SnSi3Ge4 [Pmm2, orthorhombic] was studied in r2SCAN, where its volume of the conventional unit cell equals 184.2 Å³ and its number of atoms in the cell equals 8. Cu2Zr3 [I4/mmm, tetragonal] was studied in r2SCAN, where its unit cell volume equals 184.6 Å³ and its number of atoms in the cell equals 10. Within r2SCAN, AlInMgO4 [P4122, tetragonal] is found to have a conventional cell volume (28 atoms) of 308.6 Å³. Within HSE06, InKBr3 [R3, rhombohedral] is found to have a unit cell volume (hexagonal axes, Z = 6) of 1127 Å³ and a volume per atom of 37.58 Å³.